Task: estimate the GGA-PBE result for AlNi12Ti3 (P-6m2, No. 187).
Answer: unit-cell volume (Z = 1) 184.8 Å³

Q: What does r²SCAN+rVV10 give for SnSr3S4 (R3m, No. 160)?
A: The unit-cell volume (hexagonal axes, 24 atoms) is 648.2 Å³ and the volume per atom is 27.01 Å³.

Task: estimate the PBE0 result for Zr15CeO32 (P1, No. 1).
Answer: unit-cell volume 569.8 Å³ and number of atoms in the cell 48

Q: What does GGA-PBE give for magnetite (Fe3O4)?
A: The unit-cell volume (Z = 8) is 593.1 Å³.